{"formula": "GdAlO3(100)/K2SO4(010) junction", "xc": "r2SCAN+rVV10", "interfacial work of separation [J/m²]": 0.850, "minimum distance across the interface d_min [Å]": 1.99, "interfacial dipole shift [eV]": 1.33}
{"formula": "Ca3AsN(100)/MgGeP2(110) junction", "xc": "r2SCAN+rVV10", "interfacial work of separation [J/m²]": 1.47, "minimum distance across the interface d_min [Å]": 1.85, "interfacial dipole shift [eV]": -2.86}